Computed values

Calculations on C8H16O5Sn (C2/c) with r2SCAN+rVV10 yield a conduction-band density-of-states effective mass of 16 m_e, an effective conduction band density of states (300 K) of 1.6e+21 cm^-3, an energy difference between the first and second conduction bands of 0.00 eV, an effective hole mass of 2.8 m_e, an effective hole mass for density of states calculations of 5.4 m_e and a N_v at 300 K of 3.2e+20 cm^-3. With r2SCAN+rVV10, we obtain for AgCl6Cs2Ru (Fm-3m) a conduction-band density-of-states effective mass of 7.0 m_e, an effective conduction band density of states (300 K) of 4.6e+20 cm^-3, an energy distance to the next-lowest conduction band with the same spin orientation of 0.11 eV, an effective hole mass of 10 m_e, an effective hole mass for density of states calculations of 11 m_e and a N_v at 300 K of 9.5e+20 cm^-3.